Simulation summary

We ran DFT-HSE06 on GaAlTeO₆ [P4₂nm, tetragonal] and found that its theoretical electronic band gap is 3.8 eV.
When Ti(NO₃)₄ [P2₁/c, monoclinic] is calculated with DFT-HSE06, the theoretical electronic band gap is 4.7 eV.
We ran r2SCAN+rVV10 on ordered Rb₀.₅Na₁.₅S [C2/m, monoclinic] and found that its theoretical electronic band gap is 2.4 eV.
When TlAlCl₂F₄ [C2/m, monoclinic] (in the unit cell of TlGaCl₂F₄) is calculated with DFT-HSE06, the theoretical electronic band gap is 3.0 eV.
When RuNiAg₂Al₆ intermetallic [Amm2, orthorhombic] is calculated with DFT-HSE06, the theoretical electronic band gap is 0.0 eV.
We ran DFT-HSE06 on BaLa₃Mn₄O₁₂ (barium lanthanum manganese oxide) [Im-3m, cubic] and found that its theoretical electronic band gap is 0.0 eV.
We ran DFT-HSE06 on SrSI [C2/m] and found that its theoretical electronic band gap is 3.7 eV.
We ran DFT-HSE06 on NiAs-type PtSn [P6₃/mmc, hexagonal] (shear strain of +2.4% between the [11-20] and [1-100] directions) and found that its theoretical electronic band gap is 0.0 eV. As measured, unstrained PtSn (B8_1, P63/mmc) has a band gap of 0 eV (a metal, no gap).
When Ba₃SrZr₂S₄Te₄ [Amm2, orthorhombic] is calculated with DFT-HSE06, the theoretical electronic band gap is 0.5 eV.
We ran DFT-HSE06 on SrCdZn₂O₄ (strontium cadmium zinc oxide) [I-42m, tetragonal] and found that its theoretical electronic band gap is 2.5 eV.
We ran DFT-HSE06 on NbRh₂ intermetallic [Fd-3m, cubic] (in the unit cell of NbCo₂) and found that its theoretical electronic band gap is 0.0 eV.
We ran DFT-HSE06 on AlGeSb [P-3m1, trigonal] and found that its theoretical electronic band gap is 0.0 eV.
We ran an optimally tuned hybrid with spin-orbit coupling on scheelite HfGeO₄ and found that its theoretical electronic band gap is 7.0 eV.
We ran DFT-HSE06 on GdAgTi₂O₆ (gadolinium silver titanium oxide) [Pmc2₁, orthorhombic] and found that its theoretical electronic band gap is 3.7 eV.
We ran DFT-PBEsol on MoFe₇ intermetallic [P-6m2, hexagonal] and found that its theoretical electronic band gap is 0.0 eV.
We ran r2SCANh on Mg₂CdS₂Te [Cmc2₁, orthorhombic] (+4.5% (001) biaxial strain, out-of-plane dimension fixed) and found that its theoretical electronic band gap is 2.8 eV.